{"formula": "Ba2CaWO6(101) on a Cu2O(111) substrate", "xc": "r²SCAN+rVV10", "work of separation [J/m²]": 1.36, "shortest distance across [Å]": 1.84, "interface dipole [eV]": -2.40}
{"formula": "LaSc3Te6", "sg": "P21/m", "xc": "r²SCAN+rVV10", "hole mass (at 11° from [10−1]) [m_e]": 0.23, "hole mass (along b) [m_e]": 0.87, "hole mass (at 12° from [101]) [m_e]": 1.1}
{"formula": "BaZnO2(0001)/Al4C3(0001) heterojunction, coincidence cell 2", "xc": "r²SCAN+rVV10 with HSE06 band edges", "valence offset (film less substrate) [eV]": -1.64, "conduction offset (film less substrate) [eV]": 0.201}
{"formula": "PdGe14Si17", "sg": "Pm, monoclinic", "xc": "r2SCAN", "states at the Fermi level [per eV per atom]": 0.092}
{"formula": "SrAl2Te2Se2", "sg": "Cccm, orthorhombic", "xc": "r²SCAN+rVV10", "mean Bader basin volume (Sr) [Å³]": 21.1, "mean Bader basin volume (Al) [Å³]": 6.9, "mean Bader basin volume (Te) [Å³]": 46.3, "mean Bader basin volume (Se) [Å³]": 40.1}
{"formula": "Ba2Y2LiAg3", "sg": "I4mm, tetragonal", "case": "uniaxial strain ε = -1.5% along [001]", "xc": "r2SCAN", "mean transverse strain [%]": 0.447}
{"formula": "Pm-3m LaCd(100) on P-43m Cu3TaS4(100)", "xc": "r²SCAN+rVV10", "shortest distance across [Å]": 2.58}
{"formula": "Sc3NiZn2", "sg": "P4/mmm, tetragonal", "xc": "r2SCAN", "phonon energy below which half of the resistivity at 77 K lies [meV]": 9.2}
{"formula": "Lu2TeS", "sg": "R-3m, rhombohedral", "xc": "r2SCAN", "energy of formation [eV per atom]": -1.69}
{"formula": "Y4RuCu2Zn", "sg": "R-3m", "xc": "r2SCAN", "electrons per atom (filled shells, Zn 3d)": 9.9, "band centre from the Fermi level (filled shells, Zn 3d) [eV]": -7.24}
{"formula": "CdRuF6", "sg": "R-3, rhombohedral", "xc": "r2SCAN", "site moments (Ru) [μB]": 1.18, "site moments (F) [μB]": 0.06}
{"formula": "Sc2RhPt9", "sg": "P4/mmm, tetragonal", "xc": "r2SCAN", "site moments (Rh) [μB]": 1.07}
{"formula": "TiSnO4", "sg": "I41md", "case": "Al on Ti's site", "xc": "HSE06", "remark": "further charges may be stable", "transition level above valence band (0/-1) [eV]": 0.41, "transition level below conduction band (0/-1) [eV]": 3.02}
{"formula": "scheelite-type PbWO4", "sg": "I41/a", "xc": "revPBE", "elastic constant C33 [GPa]": 74.2, "elastic constant C44 [GPa]": 17.6, "elastic constant C66 [GPa]": 26.6}
{"formula": "CsCr5Se8", "sg": "C2/m, monoclinic", "xc": "r2SCAN", "rms displacement along one axis at 298 K (Cs) [Å]": 0.144, "rms displacement along one axis at 298 K (Cr) [Å]": 0.083, "rms displacement along one axis at 298 K (Se) [Å]": 0.085}
{"formula": "NiAu2GeO4", "sg": "P2/m", "xc": "r²SCAN+U", "mean on site force constant (Ni) [N/m]": 229, "mean on site force constant (Au) [N/m]": 176, "mean on site force constant (Ge) [N/m]": 368, "mean on site force constant (O) [N/m]": 236}
{"formula": "a-Al-P-Si-O (cation ratio Al:P:Si = 74:16:10)", "xc": "r²SCAN with HSE06's shift", "remark": "a learned potential made the glass", "computed Tauc gap [eV]": 6.246, "refractive index at 633 nm": 1.610}
{"formula": "half-Heusler HfPtGe", "xc": "r2SCAN", "electrons per atom (filled shells, Ge 4p)": 3.1, "band centre from the valence band top (filled shells, Ge 4p) [eV]": -3.07}
{"formula": "LiInTi2O6", "sg": "Pmc21", "case": "wavelength: 589", "xc": "HSE06 with independent particles, at long wavelengths", "long-wave refractive index by independent particles on HSE06's bands": 2.14, "long-wave birefringence by independent particles on HSE06's bands": 0.047}
{"formula": "Mn5As", "sg": "Cmmm, orthorhombic", "xc": "MACE-MPA-0 (machine-learned potential)", "bulk modulus [GPa]": 164}
{"formula": "In3Sn4Te8", "sg": "C2/m", "xc": "r²SCAN+rVV10", "volume [Å³ per atom]": 31.2}
{"formula": "ZnNiTi(PO4)3", "sg": "R3c, rhombohedral", "xc": "r²SCAN+U", "quadrupole coupling size (Ni) [MHz]": 6.10, "highest NQR line (Ni) [MHz]": 3.48, "field gradient Vzz (Ti) [×10²¹ V/m²]": 0.27, "field gradient's asymmetry (Ti)": 0.29, "quadrupole coupling size (Ti) [MHz]": 1.61, "highest NQR line (Ti) [MHz]": 0.342}
{"formula": "RhPdZnAl", "sg": "P4mm, tetragonal", "case": "neutral rhodium vacancy defect (VRh), under rhodium-rich conditions", "xc": "r2SCAN", "defect formation energy [eV]": 1.93}
{"formula": "SnS/HgI2 heterobilayer", "xc": "HSE06 with r²SCAN's spin-orbit shift", "computed lower sheet's gap [eV]": 2.56, "computed upper sheet's gap [eV]": 2.13}